Computed values

| formula | space group | theory | bulk elastic modulus [GPa] |
|---|---|---|---|
| Ca2CrVO6 | P21/c | r²SCAN+U | 191 |
| NaBe7Sn8As16 (sodium beryllium tin arsenide) | I-4, no. 82 | r²SCAN | 62 |
| Am2Ge2O7 | Fd-3m, no. 227 | r²SCAN | 202 |
| KAgSiF6 | P312, no. 149 | PET-MAD-S 1.6 (machine-learned potential) | 30 |